Calculated properties

cubic Ba₄Ga₆O₁₂Te (#217), temperature: 300 by HSE06 -> largest eigenvalue of the HSE06 κl tensor at 300 K 1.52 W/(m·K), directionally averaged lattice thermal conductivity κL of the isotopically pure crystal at 300 K from the HSE06 phonon BTE 1.55 W/(m·K), relative weight of the four-phonon channel in the scattering of phonons that carry heat, from HSE06-based Boltzmann transport at 300 K 13.2 %, HSE06 BTE mean free path Λ50 at 50% thermal conductivity accumulation at 300 K 28.5 nm, lattice thermal conductivity κa at 300 K (Boltzmann transport, HSE06 hybrid functional) 1.52 W/(m·K), κ_lat along the b axis at 300 K from the phonon Boltzmann equation in HSE06 1.52 W/(m·K)